Computed values

At the vdW-DF2 level, tetragonal NdTe2 [P4/nmm, no. 129] shows a unit cell volume (Z = 2) of 206.7 Å³. At the HSE06 level, tetragonal RuV [P4/nmm, no. 129] shows a unit cell volume (Z = 2) of 52.84 Å³ and a volume per atom of 13.21 Å³. According to PBE, cubic NiRuSi [F-43m, no. 216] has a unit cell volume (12 atoms) of 167.7 Å³. According to PBEsol, orthorhombic GaLiSSe [I2_12_12_1, no. 24] has a unit cell volume of 340.0 Å³, a number of formula units Z of 4 and a volume per atom of 21.25 Å³.